{"formula": "Li2ThSe3", "sg": "C2/m", "xc": "rev-vdW-DF2", "density [g/cm³]": 5.67, "energy above competing phases [meV/atom]": 23}